With GGA-PBEsol, we obtain for CHf3N (space group R3m, no. 160) a minimum optical phonon frequency ω_min at the Γ point (imaginary modes negative) of 86.18 cm⁻¹, a phonon-limited basal-plane resistivity at 300 K of 74.37 micro-ohm cm, an e-ph resistivity at 300 K (I ∥ c) of 96.78 micro-ohm cm, an electron-phonon coupling constant λ of 0.901 and an electron mean free path at 300 K of 2.652 nm.

Calculations on CoGaTh (space group P-62m, no. 189) with r²SCAN yield a 4s orbital population per Ga atom (occupied states) of 1.1, a DOS-weighted average of E − E_F over occupied Ga 4s states of -6.42 eV, a 4p orbital population per Ga atom (occupied states) of 2.1 and a DOS-weighted average of E − E_F over occupied Ga 4p states of -2.55 eV.

With r²SCAN, we obtain for HMgPRa (space group P3m1, no. 156) an E_hull of 0.0 meV per atom, a cohesive energy E_c of 3.10 eV per atom, a density of 5.12 g/cm^3 and a DFT+SOC formation energy of -0.874 eV per atom.

Calculations on AuBaGa2Zn (space group I-4m2, no. 119) with N12 yield a N(E) within ~0.2 eV of E_F of 0.633 states/eV per atom.

Calculations on CaCu2Si (space group Cmcm) with r²SCAN yield a bare intraband plasma frequency ħω_p of 4.39 eV, an unscreened plasma energy (minimum over polarisation directions) of 3.34 eV, a lowest plasmon excitation energy of 13.34 eV, a quasi-static Q_LSPR (−ε_1/ε_2) at 633 nm of 0.01, an α_s (opaque sample) of 45 % and a fraction of daylight transmitted by a 10-nm-thick film of 42 %.

Calculations on AgAu4CuPd2 (space group P4/mmm, no. 123) with r²SCAN yield a N(E_F) of 0.31 per eV per atom.

Calculations on EuO6Rb3Sb2 (space group P-3m1, no. 164) with r²SCAN yield a μ_Eu of 5.99 Bohr magnetons.

With r²SCAN, we obtain for D023 Pd3Tl a Bader volume averaged over Pd sites of 16.3 Å3 and a Bader volume averaged over Tl sites of 17.3 Å3.